First-principles data

Au2NaSb2 (space group C2/m)
functional: r2SCAN+rVV10
color coordinate L*: 72
a* value: 3
CIELAB b*: -3
chroma (C*ab): 4

Hf2Pt3Rh3 (space group Pmmm)
functional: DFT (r2SCAN)
color coordinate L*: 75
a* value: 3
CIELAB b*: -8
chroma (C*ab): 9

Al4Ca5 (space group C2/m)
functional: DFT (r2SCAN)
color coordinate L*: 82
a* value: -5
CIELAB b*: 10
chroma (C*ab): 11

Y4GaC2Bi (space group P-6m2)
functional: DFT (r2SCAN)
color coordinate L*: 75
a* value: 1
CIELAB b*: 10
chroma (C*ab): 10

Cu3Ti2 (space group P4/nmm)
functional: DFT (r2SCAN)
color coordinate L*: 79
a* value: -2
CIELAB b*: 7
chroma (C*ab): 7

Ag2SSnTe3Zn (space group Cm)
functional: r2SCAN+rVV10
color coordinate L*: 60
a* value: 2
CIELAB b*: -3
chroma (C*ab): 3

Al4La2NiPt3 (space group P-4m2)
functional: DFT (r2SCAN)
color coordinate L*: 79
a* value: 0.00
CIELAB b*: 8
chroma (C*ab): 8

MgZr2 (space group R-3m)
functional: DFT (r2SCAN)
color coordinate L*: 81
a* value: 3
CIELAB b*: -2
chroma (C*ab): 4

Mg7In2Ga (space group P3m1)
functional: DFT (r2SCAN)
color coordinate L*: 89
a* value: -2
CIELAB b*: -2
chroma (C*ab): 3

Cr3Ge2Hf (space group P6_3/mmc)
functional: DFT (r2SCAN)
color coordinate L*: 78
a* value: 1
CIELAB b*: 2
chroma (C*ab): 3

AgHf4S8 (space group R-3m)
functional: DFT (r2SCAN)
color coordinate L*: 60
a* value: -4
CIELAB b*: -8
chroma (C*ab): 9

AsGe3Nb12 (space group Pmmm)
functional: DFT (r2SCAN)
color coordinate L*: 80
a* value: -1
CIELAB b*: 2
chroma (C*ab): 2

Al4Cu3La2Zn (space group P-4m2)
functional: DFT (r2SCAN)
color coordinate L*: 76
a* value: -1
CIELAB b*: -2
chroma (C*ab): 3

AgZn3Ga12 (space group C2/m)
functional: DFT (r2SCAN)
color coordinate L*: 94
a* value: 1
CIELAB b*: -1
chroma (C*ab): 1

Tb2Ir3Ge5 (space group Ibam)
functional: DFT (r2SCAN)
color coordinate L*: 71
a* value: 0.00
CIELAB b*: -1
chroma (C*ab): 1

Mg2Ni4Ga3 (space group Cmce)
functional: DFT (r2SCAN)
color coordinate L*: 80
a* value: 1
CIELAB b*: 7
chroma (C*ab): 7

In2MgY (space group P4/mmm)
functional: DFT (r2SCAN)
color coordinate L*: 86
a* value: -2
CIELAB b*: 2
chroma (C*ab): 3

B2NiW2 (space group P4/mbm)
functional: DFT (r2SCAN)
color coordinate L*: 78
a* value: 2
CIELAB b*: 4
chroma (C*ab): 4

Sr2IrInN (space group P4/mmm)
functional: DFT (r2SCAN)
color coordinate L*: 82
a* value: 9
CIELAB b*: 17
chroma (C*ab): 19

Au2LiZn2 (space group C2/m)
functional: DFT (r2SCAN)
color coordinate L*: 87
a* value: 4
CIELAB b*: 1
chroma (C*ab): 4

As4Ca3Ir2 (space group C2/m)
functional: DFT (r2SCAN)
color coordinate L*: 72
a* value: -1
CIELAB b*: 2
chroma (C*ab): 3

B6Ca3Ir8 (space group Fmmm)
functional: DFT (r2SCAN)
color coordinate L*: 74
a* value: 2
CIELAB b*: 4
chroma (C*ab): 4

GeRuTm (space group Pnma)
functional: DFT (r2SCAN)
color coordinate L*: 74
a* value: 0.00
CIELAB b*: 2
chroma (C*ab): 2

ScHfRuCu (space group P4mm)
functional: DFT (r2SCAN)
color coordinate L*: 74
a* value: 1
CIELAB b*: 3
chroma (C*ab): 3

CeLaN4V (space group Cmcm)
functional: DFT (r2SCAN)
color coordinate L*: 69
a* value: 2
CIELAB b*: 1
chroma (C*ab): 2

In2Ga3Bi2 (space group C2/m)
functional: r2SCAN+rVV10
color coordinate L*: 91
a* value: 1
CIELAB b*: 1
chroma (C*ab): 1

InLa2Ni4Si3 (space group P-4m2)
functional: DFT (r2SCAN)
color coordinate L*: 74
a* value: -1
CIELAB b*: 7
chroma (C*ab): 7

AuCaGa4 (space group Cmcm)
functional: DFT (r2SCAN)
color coordinate L*: 86
a* value: 0.00
CIELAB b*: 2
chroma (C*ab): 2

InRh3Y4 (space group P4/mmm)
functional: DFT (r2SCAN)
color coordinate L*: 68
a* value: 5
CIELAB b*: -2
chroma (C*ab): 6

CrFeMnSi (space group F-43m)
functional: DFT (r2SCAN)
color coordinate L*: 81
a* value: 4
CIELAB b*: -4
chroma (C*ab): 5

HgK6O2 (space group P-31m)
functional: r2SCAN+rVV10
color coordinate L*: 49
a* value: 4
CIELAB b*: 16
chroma (C*ab): 16

B6NbTi4 (space group Cmmm)
functional: DFT (r2SCAN)
color coordinate L*: 76
a* value: 1
CIELAB b*: 3
chroma (C*ab): 3